compound	space group	theory	HSE06 mean hole effective mass mh* [mₑ]
Ag3HgVO4	P1	HSE06 with spin-orbit coupling where it matters, averaged at 300 K, over all directions	0.89